Calculations on AuYO₂ (space group R-3m) with SevenNet-l3i5 (machine-learned potential) yield a B_0 of 112 GPa.

Calculations on InCu3O2 (space group R-3m) with r2SCAN yield a B_0 of 56 GPa.